Simulation summary

Formula; Symmetry; Functional; Remark; Result
TcAu2Tl5; P21/m; r²SCAN; -; net magnetic moment 0.00 μB per formula unit
TiNb4Te2S6; #64; r²SCAN; the magnetic order is undecided; magnetic moment 0.74 μB/formula unit